Computed values

[r2SCAN] CrB-type scandium monosilicide: volume = 18 Å³ per atom